Computed values

With PBEsol+DMFT at 600 K with a fixed double counting, paramagnetic, we obtain for NbZrC2 (space group R-3m) a band gap of the paramagnetic state from DMFT of 0.0 eV, a DMFT mass enhancement of 1.00, a Sommerfeld coefficient γ per formula unit from DMFT of 3.1 mJ/(mol K²), a largest DMFT instantaneous on-site magnetic moment (z component) of 1.65 μ_B and a maximum persistent local magnetic moment along one axis in the paramagnetic state (DMFT) of 0.00 μ_B.
With PBEsol+DMFT at 600 K with a fixed double counting, paramagnetic, we obtain for AlNb3C (space group Cmcm) a band gap of the paramagnetic state from DMFT of 0.0 eV, a DMFT mass enhancement of 1.09, a Sommerfeld coefficient γ per formula unit from DMFT of 5.5 mJ/(mol K²), an instantaneous local moment from dynamical mean-field theory of 1.713 μ_B and a long-time μ_loc (DMFT) of 0.09 μ_B.